Simulation summary

tetragonal cuprous aluminum tetrachloride in I-4, tetragonal was studied in PET-OMAD-S+D3(BJ) (machine-learned potential) (remark: doubtful: it relaxed to a cell whose proportions differ from the given one's by over 8%), where its unit-cell volume (12 atoms) equals 262.9 Å³. Within PET-OMat-S (machine-learned potential), monoclinic Ir3RuNb2 in P2/m, monoclinic is found to have a unit-cell volume of 92.83 Å³ and a number of formula units Z of 1. Within r2SCAN+rVV10, orthorhombic MgAgCsS2 in Cmme, orthorhombic is found to have a unit-cell volume (20 atoms) of 534.8 Å³. Within r2SCAN meta-GGA, orthorhombic Ga4Sr3 in Immm, orthorhombic is found to have a unit-cell volume of 403.5 Å³ and a number of atoms in the cell of 14. tetragonal BBO in I422, tetragonal was studied in r2SCAN meta-GGA, where its unit-cell volume (14 atoms) equals 226.7 Å³ and its volume per atom equals 16.19 Å³. rhombohedral Pt2Zr2GeSi in R3m, rhombohedral was studied in PBE0, where its unit-cell volume (hexagonal axes) equals 343.7 Å³, its number of formula units Z equals 3 and its volume per atom equals 19.10 Å³. Within HSE06 hybrid DFT, PbS in Pm-3m is found to have a unit-cell volume of 47.62 Å³ and a number of atoms in the cell of 2. Within DFT (PBE), tetragonal sodium gadolinium fluoride in I4_1/amd, tetragonal is found to have a unit-cell volume (24 atoms) of 340.1 Å³. Within DFT (PBE), orthorhombic niobium pentoxide in Pmmn, orthorhombic is found to have a unit-cell volume of 200.3 Å³ and a number of formula units Z of 2. rhombohedral Al3Ga2P3Sb2 in R3m, rhombohedral was studied in r2SCAN meta-GGA, where its unit-cell volume (hexagonal axes, 30 atoms) equals 711.7 Å³ and its volume per atom equals 23.72 Å³. tetragonal MgRb2SiS4 in I-42m, tetragonal was studied in DFT (PBEsol), where its unit-cell volume (16 atoms) equals 395.0 Å³. monoclinic Y2NdTl3Se6 in C2/m, monoclinic was studied in r2SCAN+rVV10, where its unit-cell volume (Z = 2) equals 699.8 Å³ and its volume per atom equals 29.16 Å³. monoclinic AgRu5Nb4 in C2/m, monoclinic was studied in HSE06 hybrid DFT, where its unit-cell volume (20 atoms) equals 311.2 Å³. Within DFT (PBE), cubic In3Lu in Pm-3m, cubic is found to have a unit-cell volume of 98.12 Å³ and a number of atoms in the cell of 4. Within EAM (force field), Co7Au in Fm-3m is found to have a unit-cell volume (32 atoms) of 381.7 Å³ and a volume per atom of 11.93 Å³. Within r2SCAN+rVV10, Mg3Si4O10(O2) in Cc is found to have a unit-cell volume (Z = 4) of 913.5 Å³ and a volume per atom of 12.02 Å³. tetragonal RuMo5 in P4/mmm, tetragonal was studied in r2SCAN meta-GGA, where its unit-cell volume equals 92.20 Å³ and its number of atoms in the cell equals 6. Within r2SCAN+rVV10, orthorhombic GaInS3 in Cmc2_1, orthorhombic is found to have a unit-cell volume (Z = 4) of 445.8 Å³. rhombohedral GaZn4CdOs2 in R-3m, rhombohedral was studied in PET-OMAD-S (machine-learned potential), where its unit-cell volume (hexagonal axes, 24 atoms) equals 342.9 Å³. Within DFT (PBEsol), tetragonal In2CaTe4 in I422, tetragonal is found to have a unit-cell volume of 456.0 Å³ and a number of atoms in the cell of 14. Within DFT (PBE), α-MoSi2 in I4/mmm is found to have a unit-cell volume (6 atoms) of 81.76 Å³. Within DFT (PBEsol), orthorhombic Fe2GeO5 in Cmcm, orthorhombic is found to have a unit-cell volume (Z = 4) of 345.8 Å³ and a volume per atom of 10.81 Å³. rhombohedral RuBiO3 in R3c, rhombohedral was studied in MACE-MPA-0 (machine-learned potential), where its unit-cell volume (hexagonal axes, 30 atoms) equals 383.4 Å³. rhombohedral Co3Fe3Si2 in R3m, rhombohedral was studied in MACE-MPA-0 (machine-learned potential), where its unit-cell volume (hexagonal axes, Z = 3) equals 265.8 Å³. orthorhombic TiHfPb2O6 in Imm2, orthorhombic was studied in DFT (PBEsol), where its unit-cell volume equals 262.2 Å³, its number of formula units Z equals 2 and its volume per atom equals 13.11 Å³. Within r2SCAN meta-GGA, monoclinic strontium metaborate in C2, monoclinic is found to have a unit-cell volume of 171.8 Å³ and a number of atoms in the cell of 14. PdAuInSb in P3m1 was studied in PET-OMAD-S (machine-learned potential), where its unit-cell volume equals 83.97 Å³ and its number of formula units Z equals 1. cubic AlBa2AsO6 in Fm-3m, cubic was studied in rSCAN, where its unit-cell volume equals 470.1 Å³ and its number of atoms in the cell equals 40. Within r2SCAN meta-GGA, orthorhombic ZrHf2MgN4 in Imma, orthorhombic is found to have a unit-cell volume (Z = 4) of 367.0 Å³ and a volume per atom of 11.47 Å³. Within r2SCAN+rVV10, cubic WTeI in F-43m, cubic is found to have a unit-cell volume of 1296 Å³ and a number of atoms in the cell of 48. Within r2SCAN+rVV10, monoclinic MnNi2Te3 in P2_1/m, monoclinic is found to have a unit-cell volume (12 atoms) of 264.0 Å³. triclinic Zn3(HPO4)(SeO3)2·H2O in P-1, triclinic was studied in r2SCAN meta-GGA, where its unit-cell volume (40 atoms) equals 462.8 Å³.